Within r²SCAN+rVV10 with HSE06 band edges, Ni on Ga's site in Ag2GaAlSe4 (space group I-4) is found to have a (-/0) acceptor level above the valence band of 0.82 eV and a (-/0) acceptor level below the conduction band of 1.06 eV.